First-principles data

With r2SCAN, we obtain for Bi25O38 (P1, #1) an electron mass (at 9° from [1−10]) of 13 m_e and an electron mass (at 10° from [110]) of 41 m_e.
With r2SCAN, we obtain for EuCs2P2O7 (C2/c, #15) an electron mass (at 14° from the normal to the ab plane) of 0.43 m_e, an electron mass (at 14° from a) of 0.50 m_e and an electron mass (along b) of 0.54 m_e.